First-principles data

Calculations on NbSb₃(PO₄)₆ (#146) with r2SCAN yield a compression modulus of 62 GPa.
With r2SCAN, we obtain for Th2Zn17-type Sm₂Fe₁₅Al₂ (#166) a compression modulus of 120 GPa.
Calculations on Na₁₃Cd₂ (#2) with r2SCAN+rVV10 yield a compression modulus of 10 GPa.
With LDA, we obtain for Ba₄Fe (#221) (remark: doubtful) a compression modulus of 19 GPa.
With r2SCAN+rVV10, we obtain for Na₁₂Mg₂W₃O₁₇ (#2) a compression modulus of 86 GPa.
Calculations on Au₂ZnAl₂ (#59) with r2SCAN yield a compression modulus of 117 GPa.
Calculations on La₃NiGa (#12) with r2SCAN yield a compression modulus of 45 GPa.
Calculations on Sc3ZrO (Cm) with r2SCAN yield a compression modulus of 90 GPa.
Calculations on YTaSi (P4/nmm) with r2SCAN yield a compression modulus of 112 GPa.
With r2SCAN+rVV10, we obtain for Ba₇As₃ (#186) a compression modulus of 20 GPa.
With r2SCAN, we obtain for Sc₄CO₂N (#139) a compression modulus of 194 GPa.
Calculations on ScAl₅N₆ (#157) with PET-OMAD-S (machine-learned potential) yield a compression modulus of 186 GPa.
With PET-OMat-S (machine-learned potential), we obtain for Sr₄MnPdO₆ (#12) a compression modulus of 94 GPa.
Calculations on MgPd6In5 (Cmmm) with r2SCAN yield a compression modulus of 129 GPa.
Calculations on Mn2HF3 (P-3m1) with r2SCAN+U yield a compression modulus of 68 GPa.
Calculations on NbP₂Se₆ (#1) with r2SCAN+rVV10 yield a compression modulus of 20 GPa.